* rhombohedral lithium metaarsenate (LiAsO<sub>3</sub>) (R3c): HSE magnetic moment 0.00 μB/formula unit